Formula & Symmetry & Method & Remark & Result \\
\hline
monoclinic Al$_2$Ga & C2/c & GGA-PBEsol & - & conventional cell volume (Z = 4) 200.3 Å³ \\
tetragonal MnNb$_2$Si$_2$ & P4/mbm & MACE-MPA-0 (machine-learned potential) & not the ground state & conventional cell volume 147.3 Å³; number of formula units Z 2 \\
tetragonal Ga$_2$LiSc$_2$ & P4/mbm & BEEF-vdW & - & conventional cell volume 194.8 Å³; number of formula units Z 2 \\
rhombohedral ordered GaTe$_{0.5}$S$_{0.5}$ & R3m & PET-OMat-S (machine-learned potential) & - & conventional cell volume (hexagonal axes) 275.1 Å³; number of atoms in the cell 12 \\
rhombohedral HfMgSn$_2$ & R$\bar{3}$m & r²SCAN & - & conventional cell volume (hexagonal axes, Z = 3) 272.2 Å³ \\
orthorhombic Li$_2$NPS$_2$ & Cmc2$_1$ & r²SCAN & - & conventional cell volume (24 atoms) 378.0 Å³ \\
MgLuAu2Zn2 & P-3m1 & r²SCAN & - & conventional cell volume (6 atoms) 110.1 Å³ \\
HfGeO4 & I41/a & GGA-PBEsol & - & conventional cell volume (24 atoms) 244.8 Å³; volume per atom 10.20 Å³ \\
monoclinic KO$_6$SbTl$_2$ & C2/m & rev-vdW-DF2 & - & conventional cell volume (20 atoms) 368.4 Å³; volume per atom 18.42 Å³ \\
monoclinic Br$_4$I$_2$Na$_3$Sc & C2/c & r2SCAN+rVV10 & - & conventional cell volume (Z = 4) 1258 Å³ \\
trirutile-type magnesium bismuthate & - & r2SCAN+U+rVV10 & - & conventional cell volume (Z = 2) 226.8 Å³ \\
orthorhombic Mg$_2$MnO$_4$ & Cmmm & r2SCAN+U & - & conventional cell volume (Z = 2) 144.1 Å³ \\